First-principles data

We ran PBEsol+DMFT on MgNiGaO4 (space group Imma) and found that its Sommerfeld parameter γ is 27.279 mJ/(mol K²).
We ran PBEsol+DMFT on CaRhCl6 (space group R-3) (+2.25% shear strain between [0001] and [11-20]) and found that its Sommerfeld parameter γ is 31.072 mJ/(mol K²).
We ran PBEsol+DMFT on Al5PtNi4 (space group P4/mmm) and found that its Sommerfeld parameter γ is 9.75 mJ/(mol K²).
When RuCoPtPd (space group Pmmm) is calculated with PBEsol+DMFT, the Sommerfeld parameter γ is 35.952 mJ/(mol K²).
When PdNiPt8 (space group P4/m) (-0.8% biaxial strain in the (001) plane) is calculated with PBEsol+DMFT, the Sommerfeld parameter γ is 48.22 mJ/(mol K²).
When RhSrSi6 (space group P4/mmm) is calculated with PBEsol+DMFT, the Sommerfeld parameter γ is 3.192 mJ/(mol K²).
When Ni2CoPt12 (space group I4/m) is calculated with PBEsol+DMFT, the Sommerfeld parameter γ is 101.80 mJ/(mol K²).
When RhLaBN (space group P4/nmm) is calculated with PBEsol+DMFT, the Sommerfeld parameter γ is 2.140 mJ/(mol K²).
We ran PBEsol+DMFT on the (110) face of ZnRhFeTa (space group F-43m) (8.5 Å film) and found that its Sommerfeld parameter γ is 14.188 mJ/(mol K²).
When ZrPtNi4 (space group F-43m) (at 5 GPa) is calculated with PBEsol+DMFT, the Sommerfeld parameter γ is 22.032 mJ/(mol K²).
When the (010) surface of Hf2NiP (space group P21/m) (7.1 Å film) is calculated with PBEsol+DMFT, the Sommerfeld parameter γ is 8.824 mJ/(mol K²).
When NbNi2Al5 (space group I4/mmm) is calculated with PBEsol+DMFT, the Sommerfeld parameter γ is 5.136 mJ/(mol K²).
When NbHf2Te2 (space group I4/mmm) is calculated with PBEsol+DMFT, the Sommerfeld parameter γ is 5.845 mJ/(mol K²).
We ran PBEsol+DMFT on ScNiBi2 (space group P4/nmm) and found that its Sommerfeld parameter γ is 5.348 mJ/(mol K²).
We ran PBEsol+DMFT on TaFePtPd (space group I-4m2) and found that its Sommerfeld parameter γ is 45.28 mJ/(mol K²).
When the (001) face of Ni2Ir (space group I4/mmm) (5.1 Å film) is calculated with PBEsol+DMFT, the Sommerfeld parameter γ is 25.797 mJ/(mol K²).
When Co3Si (space group Cmcm) is calculated with PBEsol+DMFT, the Sommerfeld parameter γ is 48.48 mJ/(mol K²).
When Rh2Cr (space group P63/mmc) is calculated with PBEsol+DMFT, the Sommerfeld parameter γ is 6.861 mJ/(mol K²).
We ran PBEsol+DMFT on NbTa5 (space group P-3m1) (-1.5% uniaxial strain along [0001]) and found that its Sommerfeld parameter γ is 20.562 mJ/(mol K²).
When Pd3In2S2 (space group R-3m) is calculated with PBEsol+DMFT, the Sommerfeld parameter γ is 5.215 mJ/(mol K²).
When Ni3Pt2 (space group Pm) is calculated with PBEsol+DMFT, the Sommerfeld parameter γ is 56.45 mJ/(mol K²).
We ran PBEsol+DMFT on a (100)-oriented film of Ta2Zr3C5 (about 14 Å thick ({211} on the underlying cubic axes), with Mo for the outermost Ta) and found that its Sommerfeld parameter γ is 9.20 mJ/(mol K²).
When MoW (space group P4/nmm) is calculated with PBEsol+DMFT, the Sommerfeld parameter γ is 2.882 mJ/(mol K²).
We ran PBEsol+DMFT on Fe2CoGa4 (space group I4/mmm) and found that its Sommerfeld parameter γ is 8.792 mJ/(mol K²).